When AlB2N2P [I-4m2] (+1.5% uniaxial strain along [110]) is calculated with r2SCAN meta-GGA, the lowest ω_opt(Γ) (< 0 if imaginary) is 273.2 1/cm.
When p-type carriers in ScSiTe₃ [P3̄1m] is calculated with r2SCAN with spin–orbit coupling (remark: The undoped crystal's own electrons and holes change the coefficient by 10 μV/K or more up to 10¹⁸ per cm³ at 600 K and up to 10¹⁹ at 900 K, and the second set's often at heavier doping and lower temperature too. Those values hang on the gap, and on giving electrons and holes the same relaxation time. r2SCAN usually makes a gap too narrow. HSE06 gives these bands a gap of 0.97 eV), the thermopower at 900 K for a doping level of 1e+18 cm⁻³ is 127 μV/K, the thermopower at 900 K for a doping level of 1e+19 cm⁻³ is 334 μV/K, the thermopower at 900 K for a doping level of 1e+20 cm⁻³ is 232 μV/K and the thermopower at 900 K for a doping level of 1e+21 cm⁻³ is 86 μV/K.
We ran r2SCAN meta-GGA on La2Pt3Zn2 [Cmcm] and found that its imaginary part of the interband dielectric function at 3 eV is 15 and its imaginary part of the interband dielectric function at 5 eV is 6.8.
When BaFeN3 [Cmcm] is calculated with r2SCAN meta-GGA, the first-neighbor distance r(N–N) is 1.23 Å, the Fe–N nearest-neighbor distance is 1.81 Å and the Ba–N nearest-neighbor distance is 2.92 Å.
We ran DFT-LDA on AlGaLa [C2/m] and found that its formation energy per atom is -0.6 eV atom⁻¹.
We ran HISS on WZr₂Hf₃N₆ [P3m1] and found that its calculated band gap is 0.0 eV.
When F vacancy in BaAgSF [P4/nmm] (in the growth that favours it most) is calculated with r2SCAN with HSE06 band edges (remark: further charges may be stable), the defect formation energy at the valence band maximum (q = +1) is -0.07 eV and the defect formation energy at the valence band maximum (q = -1) is 4.87 eV.
When RuFe₅ [Cmmm] is calculated with r2SCAN meta-GGA, the lowest ω_opt(Γ) (< 0 if imaginary) is 153.7 1/cm.
We ran r2SCAN meta-GGA on the FeW(101̄0) surface [P6₃/mmc] and found that its surface energy γ is 2.9 J m⁻².
When NiBr₂ [Pa3̄] is calculated with PBEsol+DMFT (remark: not the ground state), the long-time d-shell moment in the paramagnet (maximum over sites) is 1.849 μB and the largest instantaneous d-shell magnetic moment is 1.893 μB.
When a N_{Se} center in BeHg₄Se₅ [I4̄] (8g (0.08, 0.82, 0.79)) is calculated with HSE06 hybrid DFT, the (-/+) charge transition level above the VBM is 0.26 eV and the (-/+) charge transition level below the CBM is 0.36 eV.
We ran r2SCAN meta-GGA on In₅NiY [P4/mmm] and found that its bare plasma frequency ω_pl is 5.19 eV, its root-mean-square Fermi velocity is 7.45 ×10⁵ m/s, its product of resistivity and mean free path is 14.6 ×10⁻¹⁶ Ω m², its lowest free-carrier plasma energy is 4.05 eV, its largest principal value of ω_p is 5.67 eV and its ρλ along the most favorable axis is 12.5 ×10⁻¹⁶ Ω m².
When PtPdMgSb [F4̄3m] is calculated with r2SCAN+rVV10, the modulus of rigidity is 28 GPa and the Young's modulus E is 78 GPa.
When HgCu₂GeS₃Te [Cm] is calculated with HSE06 hybrid DFT, the formation energy per atom is -0.3 eV atom⁻¹.
We ran HSE06 hybrid DFT on MgZrS₃O₁₂ [R3c] and found that its calculated band gap is 6.0 eV.
When Sn₂Ni₄La₃ [C2/m] is calculated with r2SCAN meta-GGA, the modulus of rigidity is 23.1 GPa, the Young's modulus E is 63.3 GPa, the Poisson ratio (ν) is 0.37, the density is 7.63 g/cc, the bulk modulus under hydrostatic loading is 80.6 GPa and the universal anisotropy index (5G_V/G_R + K_V/K_R − 6) is 1.7.